Simulation summary

formula	symmetry	case	theory	work function [eV]
Ni3InGa2(10-11) surface	P6/mmm	ISPIN = 1	r2SCAN	4.35
C14 ZrFe2(21-30) surface	P63/mmc	-	r2SCAN	3.79
LiFe3Ni12(111) surface	Im-3m	-	r2SCAN	4.79
Mg3Au2Zn	P-3m1	(10-10) surface	r2SCAN	3.84